Computed values

crystal & theory & remark & vibrational entropy at 300 K [k_B per atom] & ZPVE [meV atom⁻¹] \\
\hline
amorphous As39Te61 & r2SCAN+rVV10 & a learned potential made the glass & 5.69 & 20.3 \\
Ni–Nb–Si glass (52 at.% Ni, 19 at.% Nb and 29 at.% Si) & DFT-r2SCAN & a learned potential made the glass & 3.31 & 41.7 \\
amorphous Si₀.₆₃La₀.₃₇Ox & r2SCAN+rVV10 & a learned potential made the glass & 2.19 & 86.1 \\
amorphous Ge–As–P–Se (11 at.% Ge, 9 at.% As, 12 at.% P and 68 at.% Se) & r2SCAN+rVV10 & a learned potential made the glass & 4.79 & 29.9 \\
amorphous lanthanum-aluminum-oxygen (20 at.% La, 20 at.% Al and 60 at.% O) & r2SCAN+rVV10 & a learned potential made the glass & 2.45 & 69.8 \\
amorphous B₀.₅₂₉N₀.₄₇₁:H (15 at.% H, density 2.411 g/cm³) & r2SCAN+rVV10 & a learned potential made the glass & 0.728 & 168 \\
Co–Hf–Sc–B glass (55 at.% Co, 18 at.% Hf, 5 at.% Sc and 22 at.% B) & DFT-r2SCAN & a learned potential made the glass & 3.27 & 47.4 \\
Co–Fe–Nb–B glass (56 at.% Co, 22 at.% Fe, 17 at.% Nb and 5 at.% B) & DFT-r2SCAN & a learned potential made the glass & 3.57 & 37.7 \\
amorphous Si70Y24Al6 oxynitride with 50% N & r2SCAN+rVV10 & a learned potential made the glass & 1.67 & 97.1 \\
Fe–Y–B glass (64 at.% Fe, 13 at.% Y and 23 at.% B) & DFT-r2SCAN & a learned potential made the glass & 3.18 & 47.2 \\
amorphous La70Al15Zr10Hf5 oxide & r2SCAN+rVV10 & a learned potential made the glass & 2.87 & 57.0 \\
amorphous Hf₀.₅Mg₀.₂₈Zr₀.₂₂Ox & r2SCAN+rVV10 & a learned potential made the glass & 2.31 & 68.6 \\
amorphous Si-Al-B-O-N (cation ratio Si:Al:B = 68:26:6, N/(N+O) = 0.18) & r2SCAN+rVV10 & a learned potential made the glass & 1.56 & 104 \\
amorphous Al53B47 oxynitride with 15% N & r2SCAN+rVV10 & a learned potential made the glass & 1.47 & 111 \\
amorphous Hf₀.₃₃La₀.₂₆Al₀.₂₄Y₀.₁₇Ox & r2SCAN+rVV10 & a learned potential made the glass & 2.49 & 66.6 \\
amorphous In₀.₅₇Hf₀.₂₅Al₀.₁₈Ox & r2SCAN+rVV10 & a learned potential made the glass & 2.48 & 67.1 \\
amorphous SiBOx (Si:B = 83:17) & r2SCAN+rVV10 & a learned potential made the glass; the cells have voids & 1.68 & 109 \\
amorphous Si₃N₄-AlN (38.7 mol% Si₃N₄, balance AlN) & r2SCAN+rVV10 & a learned potential made the glass & 1.26 & 106 \\
amorphous As–Te–Se (5 at.% As, 50 at.% Te and 45 at.% Se) & r2SCAN+rVV10 & a learned potential made the glass & 5.82 & 19.8 \\
amorphous Si-Sr-Ca-O-N (cation ratio Si:Sr:Ca = 59:33:8, N/(N+O) = 0.49) & r2SCAN+rVV10 & a learned potential made the glass & 2.06 & 87.5 \\
amorphous Si₀.₇₃B₀.₂₇Ox & r2SCAN+rVV10 & a learned potential made the glass; the cells have voids & 1.67 & 111 \\
amorphous AlZrOx (Al:Zr = 76:24) & r2SCAN+rVV10 & a learned potential made the glass & 1.74 & 85.0 \\
amorphous Ta₀.₅₁Te₀.₄₉Ox & r2SCAN+rVV10 & a learned potential made the glass & 2.65 & 67.2 \\
amorphous Si-B-O-N (cation ratio Si:B = 64:36, N/(N+O) = 0.64) & r2SCAN+rVV10 & a learned potential made the glass & 1.23 & 120 \\